Simulation summary

## ScRu5Al4 (space group P4/mmm)
r2SCAN results
R(450 nm): 37 %
R(550 nm): 31 %
R(633 nm): 48 %
R(650 nm): 56 %

## SrLaSi3 (space group Cmcm)
r2SCAN results
R(450 nm): 38 %
R(550 nm): 39 %
R(633 nm): 44 %
R(650 nm): 45 %

## In3Se2S2 (space group C2/m)
r2SCAN+rVV10 results
R(450 nm): 27 %
R(550 nm): 20 %
R(633 nm): 16 %
R(650 nm): 15 %

## IrZn4 (space group Im-3m)
r2SCAN results
R(450 nm): 37 %
R(550 nm): 36 %
R(633 nm): 40 %
R(650 nm): 38 %

## SmCoSi (space group P4/nmm)
r2SCAN results
R(450 nm): 38 %
R(550 nm): 48 %
R(633 nm): 46 %
R(650 nm): 46 %

## FeNi6Zn2 (space group P-62m)
r2SCAN results
R(450 nm): 60 %
R(550 nm): 61 %
R(633 nm): 62 %
R(650 nm): 62 %

## Mg2Pt5Ge (space group Pbam)
r2SCAN results
R(450 nm): 61 %
R(550 nm): 67 %
R(633 nm): 68 %
R(650 nm): 68 %

## YMgCu2 (space group Amm2)
r2SCAN results
R(450 nm): 53 %
R(550 nm): 61 %
R(633 nm): 69 %
R(650 nm): 70 %

## Sc6SnSe5 (space group C2/m)
r2SCAN results
R(450 nm): 36 %
R(550 nm): 39 %
R(633 nm): 35 %
R(650 nm): 34 %

## HfPtGa6 (space group R-3m)
r2SCAN results
R(450 nm): 62 %
R(550 nm): 57 %
R(633 nm): 56 %
R(650 nm): 55 %

## Cu3FeS4 (space group P-43m)
r2SCAN results
R(450 nm): 26 %
R(550 nm): 33 %
R(633 nm): 36 %
R(650 nm): 37 %

## Y2Zn6In (space group P-3m1)
r2SCAN results
R(450 nm): 55 %
R(550 nm): 57 %
R(633 nm): 60 %
R(650 nm): 60 %

## Y2NbPt4Ge3 (space group P-4m2)
r2SCAN results
R(450 nm): 49 %
R(550 nm): 47 %
R(633 nm): 43 %
R(650 nm): 43 %

## Sr2Pd3Ga2 (space group C2/m)
r2SCAN results
R(450 nm): 40 %
R(550 nm): 46 %
R(633 nm): 56 %
R(650 nm): 57 %

## Mg14ZrSn (space group Amm2)
r2SCAN results
R(450 nm): 78 %
R(550 nm): 76 %
R(633 nm): 78 %
R(650 nm): 78 %

## Ba2Hg3Sn (space group Cm)
r2SCAN results
R(450 nm): 53 %
R(550 nm): 52 %
R(633 nm): 56 %
R(650 nm): 56 %

## Ca3IrAl3Ge2 (space group P-62m)
r2SCAN results
R(450 nm): 47 %
R(550 nm): 49 %
R(633 nm): 46 %
R(650 nm): 46 %

## Sr2Pd4Sb3P (space group P-4m2)
r2SCAN results
R(450 nm): 25 %
R(550 nm): 54 %
R(633 nm): 64 %
R(650 nm): 65 %

## Ru5InSi4 (space group P4/mmm)
r2SCAN results
R(450 nm): 42 %
R(550 nm): 45 %
R(633 nm): 43 %
R(650 nm): 42 %

## ScAlGe2 (space group I4/mmm)
r2SCAN results
R(450 nm): 62 %
R(550 nm): 62 %
R(633 nm): 60 %
R(650 nm): 59 %

## Ca2PdGa3 (space group P6_3/mmc)
r2SCAN results
R(450 nm): 54 %
R(550 nm): 55 %
R(633 nm): 61 %
R(650 nm): 62 %

## Mo2NiP3 (space group C2/m)
r2SCAN results
R(450 nm): 48 %
R(550 nm): 53 %
R(633 nm): 52 %
R(650 nm): 53 %

## ZrPd5 (space group Cmmm)
r2SCAN results
R(450 nm): 60 %
R(550 nm): 59 %
R(633 nm): 54 %
R(650 nm): 54 %

## WCo2RuP4 (space group P-6m2)
r2SCAN results
R(450 nm): 47 %
R(550 nm): 49 %
R(633 nm): 55 %
R(650 nm): 57 %

## Hf2Co2Ga (space group Immm)
r2SCAN results
R(450 nm): 49 %
R(550 nm): 51 %
R(633 nm): 56 %
R(650 nm): 57 %

## CoPdGa2 (space group P4/mmm)
r2SCAN results
R(450 nm): 43 %
R(550 nm): 39 %
R(633 nm): 39 %
R(650 nm): 40 %

## SrIr2Al2 (space group I4/mmm)
r2SCAN results
R(450 nm): 58 %
R(550 nm): 60 %
R(633 nm): 57 %
R(650 nm): 55 %

## PdAu5Zn6 (space group Cmmm)
r2SCAN results
R(450 nm): 54 %
R(550 nm): 65 %
R(633 nm): 87 %
R(650 nm): 89 %

## Sr2RhAg3Sn4 (space group P-4m2)
r2SCAN results
R(450 nm): 41 %
R(550 nm): 54 %
R(633 nm): 65 %
R(650 nm): 67 %

## Ca2Pt4Ga3Sn (space group P-4m2)
r2SCAN results
R(450 nm): 54 %
R(550 nm): 68 %
R(633 nm): 68 %
R(650 nm): 68 %

## Ba2GeSe (space group Cmcm)
r2SCAN+rVV10 results
R(450 nm): 31 %
R(550 nm): 31 %
R(633 nm): 28 %
R(650 nm): 28 %

## Y2ZrAs3 (space group I4/mmm)
r2SCAN results
R(450 nm): 39 %
R(550 nm): 36 %
R(633 nm): 33 %
R(650 nm): 33 %